Calculated properties

r2SCAN with HSE06 band edges run on ordered Ba0.25Sr0.75F2 (Pm-3m, #221), strontium antisite on the barium site, optimal growth conditions for forming the defect (remark: Its formation energy is below zero at every Fermi level, so either the crystal takes up this defect in bulk, or a competing phase that would limit it isn't listed) finished: defect formation energy at mid-gap = -0.31 eV
r2SCAN with HSE06 band edges run on O8 Sn1 Te3 (Ia-3, #206), iron atom occupying a tin lattice site, optimal growth conditions for forming the defect (remark: further charges may be stable) finished: defect formation energy at mid-gap = 0.31 eV
r2SCAN with HSE06 band edges run on pectolite (NaCa2Si3O8(OH)), magnesium atom occupying a sodium lattice site, optimal growth conditions for forming the defect (remark: further charges may be stable) finished: defect formation energy at mid-gap = 1.56 eV
r2SCAN with HSE06 band edges run on Cd1 Cu2 S3 Se1 Si1 (Cm, #8), aluminum atom occupying a silicon lattice site, optimal growth conditions for forming the defect finished: defect formation energy at mid-gap = 0.51 eV
r2SCAN with HSE06 band edges run on spinel Si3N4, nitrogen monovacancy, optimal growth conditions for forming the defect finished: defect formation energy at mid-gap = 2.10 eV
r2SCAN+rVV10 with HSE06 band edges run on K1 Na1 Te1 (Pnma, #62), sodium antisite on the potassium site, optimal growth conditions for forming the defect finished: defect formation energy at mid-gap = 0.12 eV
r2SCAN with HSE06 band edges run on Pb3GeO5 (P21), Pb vacancy, site 2a at 0.01 0 0.02, in the growth that favours it most (remark: further charges may be stable) finished: defect formation energy at mid-gap = 1.23 eV
r2SCAN with HSE06 band edges run on olivine-type Mg2SiS4 (Pnma, #62), silicon monovacancy, optimal growth conditions for forming the defect (remark: further charges may be stable) finished: defect formation energy at mid-gap = 2.37 eV
r2SCAN with HSE06 band edges run on Be1 Cd1 Se2 (Pna21, #33), cadmium monovacancy, optimal growth conditions for forming the defect finished: defect formation energy at mid-gap = 0.85 eV
r2SCAN with HSE06 band edges run on fluorite CaF2, lanthanum atom occupying a calcium lattice site, optimal growth conditions for forming the defect (remark: further charges may be stable) finished: defect formation energy at mid-gap = -2.18 eV
r2SCAN with HSE06 band edges run on As1 Cu1 Ga2 S2 (I-4m2, #119), oxygen atom occupying an arsenic lattice site, optimal growth conditions for forming the defect finished: defect formation energy at mid-gap = 1.46 eV
r2SCAN+rVV10 with HSE06 band edges run on ordered Hg0.25Cd0.75Se (P-43m, #215), hydrogen in an interstitial position, optimal growth conditions for forming the defect finished: defect formation energy at mid-gap = 1.08 eV
r2SCAN with HSE06 band edges run on double perovskite Ba2ScTaO6 (Fm-3m), F on O's site, in the growth that favours it most (remark: further charges may be stable) finished: defect formation energy at mid-gap = -0.96 eV
r2SCAN+rVV10 with HSE06 band edges run on BiInSe3 (Cmc21), Bi vacancy, in the growth that favours it most (remark: further charges may be stable) finished: defect formation energy at mid-gap = 1.15 eV
r2SCAN with HSE06 band edges run on Li4 O5 U1 (I4/m, #87), lithium interstitial, optimal growth conditions for forming the defect finished: defect formation energy at mid-gap = 0.12 eV
r2SCAN with HSE06 band edges run on α-TeO2 (P41212), Cl on O's site, in the growth that favours it most finished: defect formation energy at mid-gap = 1.44 eV